crystal	symmetry	method	magnitude of the spin contribution to the titanium magnetic moment in the presence of SOC [μ_B]	magnitude of the spin contribution to the vanadium magnetic moment in the presence of SOC [μ_B]	total spin moment (SOC included) [μB per formula unit]
InTiVI₆ (indium titanium vanadium iodide)	No. 5	r2SCAN+U+rVV10	1.02	2.68	4.01